{"compound": "LaKSiS4", "space_group": "P2_1/m, no. 11", "system": "vacancy on the sulfur sublattice, site 4f at 0.5 0.0 0.23", "method": "r2SCAN+rVV10 with HSE06 band edges", "remark": "further charges may be stable; The perfect crystal gains by a distortion that a defect or a carrier set off in another calculation, so it is probably unstable at 0 K, and these numbers are for the undistorted form", "transition level above valence band (+2/0) [eV]": 1.66, "transition level below conduction band (+2/0) [eV]": 1.88}
{"compound": "zinc (0001)/yttrium orthosilicate (−111) interface", "method": "r2SCAN+rVV10", "remark": "this method failed a lab check: a work of adhesion's change between two substrates", "work of separation [J/m²]": 0.77, "work of adhesion (at most twice the metal's surface energy) [J/m²]": 0.77}
{"compound": "monoclinic HfO2", "space_group": "P2_1/c, no. 14", "system": "tantalum replacing hafnium next to interstitial hydrogen", "method": "r2SCAN meta-GGA", "transition level above valence band (+2/0) [eV]": 2.86, "transition level above valence band (0/-1) [eV]": 4.25, "transition level above valence band (-1/-2) [eV]": 4.69}
{"compound": "HgCd3Cl8 (mercury cadmium chloride)", "space_group": "R-3m, no. 166", "system": "vacancy on the mercury sublattice, in equilibrium with the phases into which the crystal would decompose", "method": "r2SCAN+rVV10 with HSE06 band edges", "remark": "further charges may be stable", "formation energy with Fermi level in mid gap [eV]": 2.20}
{"compound": "Ba-Sr-Pd-Ga compound BaSrPd2Ga2", "space_group": "P-3m1, no. 164", "method": "r2SCAN meta-GGA", "wavelength (dip in reflectance) [nm]": 410, "reflectance (dip in reflectance) [%]": 33}
{"compound": "(11-20) Zn2Ba2O2TeSe surface", "space_group": "P3m1, no. 156", "system": "terminated by Zn2Ba2O2TeSe over Zn2Ba2O2TeSe, from the bulk band edges", "method": "HSE06 hybrid DFT", "surface electron affinity [eV]": 2.18}
{"compound": "Ir-In compound Ir7In", "space_group": "Fm-3m, no. 225", "method": "PET-OMat-S (machine-learned potential)", "lowest optical phonon at the zone centre (negative if imaginary) [cm⁻¹]": 78.60}
{"compound": "Hf-Au compound Hf3Au", "space_group": "Pm-3n, no. 223", "method": "r2SCAN meta-GGA", "calculated band gap [eV]": 0.00}